Calculations on LaCeOs<sub>2</sub>As<sub>2</sub>O<sub>2</sub> (space group P4mm, #99) with r2SCAN yield an energy above hull of 57 meV/atom, a cohesive energy of 6.32 eV/atom, a density of 9.85 g/cm³ and a formation energy with spin-orbit coupling of -1.861 eV/atom.

Calculations on NaLi2IrCl6 (space group R3) with r2SCAN yield a field gradient Vzz (Na) of 0.011 ×10²¹ V/m², a field gradient's asymmetry (Na) of 0.00, a quadrupole coupling size (Na) of 0.027 MHz and a highest NQR line (Na) of 0.014 MHz.

With r2SCAN+rVV10 with HSE06 band edges, we obtain for F-43m AlAs(100) on Pnma SrSnO3(010), fit 2 a valence offset (film less substrate) of 2.92 eV and a conduction offset (film less substrate) of 1.33 eV.

Calculations on Mn2Fe3Co2Ni3 (space group P4/mmm) with PBEsol yield a lowest optical phonon at the zone centre (negative if imaginary) of 74.21 cm⁻¹.